Simulation summary

Nb13 Ti3 (Amm2, orthorhombic), Ta_Nb (site 3 of 7), 1-in-26 replacement | OFR2 | electronic density of states near the Fermi level (within about 0.4 eV): 1.512 states/eV per atom
niggliite (PtSn), Si_Sn, 1-in-24 replacement | LDA | electronic density of states near the Fermi level (within about 0.4 eV): 0.346 states/eV per atom
ordered PtSe1.5Te0.5 (P1, triclinic), neutral V_Pt (next to 4 Se and 2 Te), 36-atom host supercell | HSE06+D3(BJ) | electronic density of states near the Fermi level (within about 0.4 eV): 0.172 states/eV per atom
S5 Sn3 Te3 Zr1 (P3m1, trigonal), at p = 0.5 GPa | HSE06+D3(BJ) | electronic density of states near the Fermi level (within about 0.4 eV): 0.150 states/eV per atom
Ag2 Ir1 Sc3 (P-3m1, trigonal) | r2SCAN | electronic density of states near the Fermi level (within about 0.4 eV): 0.635 states/eV per atom
Nb1 Ni2 Si2 Ta1 (Pmn21, orthorhombic), at p = 8 GPa | HISS | electronic density of states near the Fermi level (within about 0.4 eV): 0.350 states/eV per atom
Ni1 V2 (C2/m, monoclinic) | PBEsol | electronic density of states near the Fermi level (within about 0.4 eV): 1.033 states/eV per atom | highest zone-center phonon frequency of the computed cell: 324.0 1/cm
Nb3GaC2 (P63/mmc) | rVV10 | electronic density of states near the Fermi level (within about 0.4 eV): 0.323 states/eV per atom
Bi1 Mg5 Rh4 (P4/mmm, tetragonal), Fe_Rh (14-fold site), 1-in-16 replacement | PBEsol | electronic density of states near the Fermi level (within about 0.4 eV): 0.507 states/eV per atom | spin polarisation in the vicinity of the Fermi level: -16.04 % | net magnetic moment of the simulation cell (spin only): 3.862 Bohr magnetons | largest single-site spin moment (m_max): 2.986 Bohr magnetons
As1 La2 N2 Ni4 P1 (Amm2, orthorhombic) | LDA | electronic density of states near the Fermi level (within about 0.4 eV): 0.671 states/eV per atom
Hf2 Se5 Te3 Zr2 (Pm, monoclinic) | optPBE-vdW | electronic density of states near the Fermi level (within about 0.4 eV): 0.208 states/eV per atom
RhNiMgIn (Pmmm) | HSE06 | electronic density of states near the Fermi level (within about 0.4 eV): 0.237 states/eV per atom | highest zone-center phonon frequency of the computed cell: 319.3 1/cm
Ag1 Mg1 Pd2 (C2/m, monoclinic) | r2SCAN | electronic density of states near the Fermi level (within about 0.4 eV): 0.278 states/eV per atom
Cu5 Sc1 (P6/mmm, hexagonal), Pd_Cu (6-fold site), 6.67% Pd doping | r2SCAN | electronic density of states near the Fermi level (within about 0.4 eV): 0.512 states/eV per atom
Ge1 In4 Se8 Sn1 (R3m, rhombohedral), neutral V_Se (next to 4 In), 28-atom host supercell | PBEsol | electronic density of states near the Fermi level (within about 0.4 eV): 0.209 states/eV per atom
Sn6GeSi3 (R3m), neutral Sn-on-Si antisite (next to 1 Ge and 3 Si), 30-atom cell | vdW-DF2 (remark: doubtful) | electronic density of states near the Fermi level (within about 0.4 eV): 0.129 states/eV per atom
As1 Rh6 Sn3 Sr1 (P-6m2, hexagonal) | rSCAN | electronic density of states near the Fermi level (within about 0.4 eV): 0.425 states/eV per atom
Pd2AuTl (P4/mmm) | PBEsol | electronic density of states near the Fermi level (within about 0.4 eV): 0.361 states/eV per atom
Nb1 Pt1 S3 Se1 (Pm, monoclinic), neutral V_Pt, 24-atom host supercell | LDA | electronic density of states near the Fermi level (within about 0.4 eV): 0.176 states/eV per atom
Co1 Nb2 Ni3 (P63/mmc, hexagonal) | PBEsol | electronic density of states near the Fermi level (within about 0.4 eV): 1.396 states/eV per atom | spin polarisation in the vicinity of the Fermi level: -1.28 % | largest single-site spin moment (m_max): 0.608 Bohr magnetons
NbPtS4 (P-3m1) | optB88-vdW | electronic density of states near the Fermi level (within about 0.4 eV): 0.319 states/eV per atom
EuAl2Ge2 (P-3m1), neutral Al-on-Eu antisite, 30-atom cell | r2SCAN | electronic density of states near the Fermi level (within about 0.4 eV): 1.085 states/eV per atom | spin polarisation in the vicinity of the Fermi level: 87.56 % | net magnetic moment of the simulation cell (spin only): 34.57 Bohr magnetons | largest single-site spin moment (m_max): 6.495 Bohr magnetons
Nb6Co7 (R-3m), on the lattice of Nb6Pd7 | PBEsol | electronic density of states near the Fermi level (within about 0.4 eV): 1.415 states/eV per atom | spin polarisation in the vicinity of the Fermi level: -10.71 % | largest single-site spin moment (m_max): 1.447 Bohr magnetons
orthorhombic Cu2GeSe3 (Imm2), Au substituting for Ge, 1 in 5 | r2SCAN+SOC | electronic density of states near the Fermi level (within about 0.4 eV): 0.318 states/eV per atom